Q: What does r²SCAN give for rhombohedral Ba3Pt8Au (R3m)?
A: The calculated band gap is 0.00 eV.

Task: estimate the r2SCAN+rVV10 result for CsNa2TlCl6 (R3).
Answer: electron effective mass 1.50 m_e

Q: What does r2SCAN+rVV10 give for rhombohedral SrMgBiI (R-3m)?
A: The distance to the next valence band is 0.00 eV.

Task: estimate the r²SCAN result for hexagonal TiNb2AlB8 (P6/mmm).
Answer: wavelength (dip in reflectance) 490 nm and reflectance (dip in reflectance) 49 %